Calculated properties

- BaAl4 (Imma): r²SCAN unit cell volume (20 atoms) 475.6 Å³
- CuPt-ordered InGaSb2 (R3m): GGA-PBE volume of the unit cell (hexagonal axes) 405.0 Å³, number of formula units Z 3, volume per atom 33.75 Å³
- orthorhombic CsPbBr₃: GGA-PBE unit cell volume 808.3 Å³, number of formula units Z 4
- Ga2AlAs3 (Imm2): PBE+D3(BJ) cell volume (Z = 2) 276.9 Å³, volume per atom 23.07 Å³
- Zr₂W₃Re (P6₃/mmc, No. 194): r²SCAN unit cell volume (Z = 2) 218.9 Å³
- LaSc₂MgAu₄ (R3̄m, No. 166): r²SCAN unit cell volume (hexagonal axes, Z = 3) 513.1 Å³
- Cu3Au-type Ni₃Mn: GGA-PBEsol volume of the unit cell (4 atoms) 43.03 Å³
- La₃PSe₂ (C2/m, No. 12): r²SCAN+rVV10 volume of the conventional unit cell (24 atoms) 670.8 Å³
- zinc-blende AlP (F-43m): PW91 conventional cell volume 166.7 Å³, number of atoms in the cell 8, volume per atom 20.84 Å³
- Sn2Se3 (R-3c): GGA-PBEsol cell volume V (hexagonal axes) 821.8 Å³, number of atoms in the cell 30
- HfGa₈ (I4/mmm, No. 139): PET-OMAD-S (machine-learned potential) cell volume V (Z = 2) 308.3 Å³
- VNi₇ (I4/mmm, No. 139): SevenNet-l3i5 (machine-learned potential) volume of the unit cell (16 atoms) 175.5 Å³